First-principles data

Compound	Method	Work function Φ [eV]	ΔE_ord [meV]	Film force per unit width [N/m]	Ideal work of separation [J m-2]
Pd(100)|MgO|NiO|MgO at −0.68% strain	r2SCAN	3.29	83.4	-21.7	1.02